DFT results

When tetragonal MoYSi (No. 129) is calculated with PBEsol, the volume of the unit cell is 113.2 Å³ and the number of atoms in the cell is 6.
When RuCuAl2 (P4/mmm) is calculated with BEEF-vdW, the volume of the unit cell (4 atoms) is 54.25 Å³ and the volume per atom is 13.56 Å³.
When tetragonal NbScO4 (No. 115) is calculated with rSCAN, the volume of the unit cell (Z = 1) is 63.24 Å³.
We ran PBEsol on Li2NbSe2 (Fmm2) and found that its volume of the unit cell (Z = 8) is 811.2 Å³.
We ran optPBE-vdW on cubic Cr2U (No. 227) and found that its volume of the unit cell is 361.5 Å³, its number of atoms in the cell is 24 and its volume per atom is 15.06 Å³.
When monoclinic Pu2YRb3Te6 (No. 12) is calculated with r2SCAN+rVV10, the volume of the unit cell is 912.0 Å³ and the number of atoms in the cell is 24.
We ran HSE06 on cubic NbNaF6 (No. 225) and found that its volume of the unit cell is 596.2 Å³ and its number of formula units Z is 4.
When rhombohedral TiZrC (No. 160) is calculated with PBEsol, the volume of the unit cell (hexagonal axes) is 541.6 Å³ and the number of atoms in the cell is 36.
When tetragonal GaZn2Ti3 (No. 123) is calculated with SOGGA, the volume of the unit cell is 88.94 Å³ and the number of formula units Z is 1.
We ran PBE on rhombohedral Sn4TlCs3 (No. 160) and found that its volume of the unit cell (hexagonal axes, Z = 3) is 1278 Å³.
When cubic InMnRu2 (No. 225) is calculated with r2SCAN, the volume of the unit cell (16 atoms) is 238.4 Å³.
When trigonal Ni3K2F9 (No. 164) is calculated with r2SCAN+U, the volume of the unit cell (14 atoms) is 181.0 Å³.